First-principles data

HgMo2Te4 (space group R-3m) / HSE06 / computed band gap 1.34 eV
Cs3BaGe2Br9 (space group P-3m1) / r2SCAN+rVV10 / energy above hull 64 meV/atom / cohesive energy 3.28 eV/atom / density 4.10 g/cm³
SrCaHfTiO6 (space group F-43m) / r2SCAN shifted to the HSE06 gap / refractive index at long wavelengths 2.07 / electronic permittivity 4.29 / refractive index at 589 nm 2.12 / Abbe number 28 / onset of direct absorption at 1 per μm 4.49 eV / computed onset above band gap 0.35 eV
C19H12F4I2O2S (space group P-1) / r2SCAN+rVV10 / energy above hull 326 meV/atom / cohesive energy 4.96 eV/atom / density 2.18 g/cm³ / formation energy with spin-orbit coupling -0.216 eV/atom
SiP4SeCl2 (space group P21/c) / r2SCAN+rVV10 / volume 26.1 Å³/atom
Nb2MnAl3 (space group P63/mmc) / r2SCAN (remark: metallic, and in good metals electrons carry most of the heat) / bulk over shear modulus 1.38 / longitudinal sound speed 7.12 km/s / transverse sound speed 4.32 km/s / mean sound speed 4.78 km/s / Debye temperature 570 K / minimum lattice thermal conductivity 1.4 W/(m K)
(100)-oriented R-Nb2O5 surface, terminated by O over NbO, from the bulk band edges / HSE06 / surface ionization energy 7.97 eV [experiment: Nb2O5 (phase not stated): surface ionisation energy = 7.79 eV]
BeZnSi2P4 (space group I-4), Zn-site Al, at the defect's most favorable μ limit / r2SCAN with HSE06 band edges / formation energy with Fermi level at valence band top (charge +1) -1.05 eV / formation energy with Fermi level at valence band top (charge 0) 0.86 eV
Ba3Sn2O7 (space group Cmmm) / r2SCAN+rVV10 (remark: has imaginary modes; without LO-TO splitting) / highest zone-center phonon 705 cm-1
Pd6PtZn2 (space group P42/mnm) / r2SCAN / magnetic moment 0.07 μB/atom
Rb2MgThSe4 (space group P2/m) / r2SCAN+rVV10 / electron density of states mass 1.1 m_e / effective density of conduction states at 300 K 2.9e+19 per cm³ / distance to the next conduction band 0.81 eV / hole mass 1.4 m_e / hole density of states mass 2.4 m_e / effective density of valence states at 300 K 9.5e+19 per cm³
KBaYB6O12 (space group R3) / r2SCAN / field gradient Vzz (K) 2.00 ×10²¹ V/m² / field gradient's asymmetry (K) 0.00 / quadrupole coupling size (K) 2.91 MHz / highest NQR line (K) 1.46 MHz / field gradient Vzz (Ba) 7.24 ×10²¹ V/m² / field gradient's asymmetry (Ba) 0.00
PbBi7O8Cl8 (space group P4mm), treated as non-magnetic / HSE06+D3 / density 7.93 g/cm³
Ta2NbWAg2 (space group Cmmm) / HSE12s / volume 17.6 Å³/atom
Mg5ZnO6 (space group P-3m1) / rigid-ion Morse (force field) / volume 9.4 Å³/atom
Cs2KTl3Br6 (space group C2/m) / r2SCAN+rVV10 / field gradient Vzz (Cs) -3.18 ×10²¹ V/m² / field gradient's asymmetry (Cs) 0.98 / quadrupole coupling size (Cs) 0.264 MHz / highest NQR line (Cs) 0.051 MHz / field gradient Vzz (K) -1.43 ×10²¹ V/m² / field gradient's asymmetry (K) 0.67